DFT results

Formula; Space group; Case; Method; Remark; Result; observed
Fe11Al5O24; P1, no. 1; -; r2SCAN; -; heat of formation -2.1 eV/atom; -
CsAu3Te2; P-3m1, no. 164; -; HSE06; -; calculated VBM–CBM gap 2.8 eV; -
cristobalite-type BAsO4; -; 2.5 GPa; PBEsol; -; average electron effective mass 0.65 m₀; -
Yb2SiO4; C2/m, no. 12; -; r2SCAN; -; net magnetic moment μ 0.0 μ_B/atom; -
Na3Cl2F; I4/mmm, no. 139; same cell size and shape as Ag3Cl2F; PBEsol; -; "avg. NN distance r_NN 2.432 angstrom; Na-site bond distance averaged over the first neighbor shell 2.556 angstrom"; -
monoclinic InSe; -; two-dimensional structure, 4 layers thick; HSE06@PBE; -; calculated E_g (direct) 1.856 eV; bulk InSe (rhombohedral, R3m): smallest direct gap = 1.35 eV
ordered Ta0.5Nb0.5Ru; P4/mmm, no. 123; -; r2SCAN; -; "average DOS within approximately ±0.2 eV of the Fermi level 0.822 states/eV per atom; mean carrier speed at the Fermi energy 4.090 10⁵ m/s; direction-averaged ω_p 5.607 eV; free-carrier plasma energy in the ab plane 5.776 eV; intraband plasma frequency ω_p (E ∥ c) 5.255 eV; (ρλ)_avg over directions 8.213 10⁻¹⁶ Ω m²"; -
perovskite HgTiO3; R-3c, no. 167; -; HSE06; -; "calculated minimum direct band gap 2.79 eV; bandgap calculated with spin–orbit coupling (SOC) 2.73 eV"; -
V5Ge2Si; I4/mcm; -; r2SCAN; -; calculated VBM–CBM gap 0.0 eV; -
antifluorite Li2S; Fm-3m, no. 225; (111) in-plane biaxial strain of -1.2%; PBEsol; -; average electron effective mass 0.39 m₀; -
Na5AgGe2S7; C2/c; -; r2SCAN; -; net magnetic moment μ 0.0 μ_B/atom; -
Cs6PtTe; Amm2, no. 38; -; rev-vdW-DF2; -; net magnetic moment μ 0.0 μ_B/atom; -
BaAcGaSi3; P3m1, no. 156; -; r2SCAN; -; "E_compound − E_competing phases 23 meV/atom; total density of states (TDOS) at E_F 0.40 per eV per atom"; -
ordered GaSb0.25As0.75; P-43m, no. 215; -; PET-OMAD-S (machine-learned potential); -; K_0 60 GPa; -
CuI co-doped with 10^20.7 cm⁻³ Li and 10^19.5 cm⁻³ Ag and grown at 350 °C with an anion share of 1; -; -; VASP (PBEsol with hybrid band edges); -; "log10 p (cm^-3) 19.51; thermal ionisation energy of the acceptor 0.150 eV; compensating charge density (log10 of the value in cm⁻³) 17.95; common logarithm of the solubility per cubic centimeter 21.44; dopant supersaturation -0.0912 eV"; -
ordered Na0.75Li0.25I; Pm-3m, no. 221; -; rSCAN; doubtful: the cell and its end members may not have kept one structure; mixing energy relative to NaI and LiI in the Fm-3m structure 12.98 meV/atom; -
LaCrIrO6; P312, no. 149; -; r2SCAN; -; "density 6.76 g/cc; E_compound − E_competing phases 83 meV/atom; cohesive energy 5.63 eV/atom"; -
vaterite-type DyBO3; C2/c, no. 15; -; r2SCAN+rVV10; 4f moments left out; net magnetic moment μ 0.0 μ_B/atom; -
LiHgS; I4/mmm; -; HSE06; -; calculated VBM–CBM gap 2.5 eV; -
zinc-blende Si0.5Ge0.5 (110); F-43m, no. 216; 3.9-Å-thick slab passivated with hydrogen; PBE; -; surface electron affinity 2.6 eV; -
Cu2CrVO4; P2/m, no. 10; -; r2SCAN+U; -; density 5.50 g/cc; -
CsCaBr3 (10-10); P6_3/mmc, no. 194; 13.4-Å-thick slab; r2SCAN; -; "avg. NN distance r_NN 3.055 angstrom; geometric slab thickness excluding atomic radii 11.38 angstrom; minimum interatomic distance 2.868 angstrom"; -
Cu6P2S; Immm, no. 71; -; r2SCAN; -; "density 6.36 g/cc; E_compound − E_competing phases 27 meV/atom; cohesive energy 3.81 eV/atom; total density of states (TDOS) at E_F 0.37 per eV per atom"; -
Li8Zr2N5; Imm2, no. 44; -; r2SCAN; -; heat of formation -0.8 eV/atom; -